Calculated properties

Calculations on cubic AgCu$_2$Zr (space group No. 225) with DFT-r2SCAN yield a second-order elastic constant C$_{11}$ of 163 GPa, a second-order elastic constant C$_{12}$ of 124 GPa and a second-order elastic constant C$_{44}$ of 66.2 GPa. Calculations on ZrPd12Au6 (space group R-3) with DFT-r2SCAN yield a density of states at the Fermi level with spin-orbit coupling of 0.39 per eV per atom. Calculations on a (210)-oriented surface of cubic ordered In$_{0.75}$Al$_{0.25}$P (space group No. 215) (P termination above InAl, from the bulk band edges) with DFT-r2SCAN yield a surface electron affinity of 3.57 eV. Calculations on CsBeAsO4 (space group Pna21) with DFT-r2SCAN yield an average phonon frequency of the Cs atoms of 67 cm^-1, an average phonon frequency of the Be atoms of 628 cm^-1, an average phonon frequency of the As atoms of 340 cm^-1 and an average phonon frequency of the O atoms of 464 cm^-1.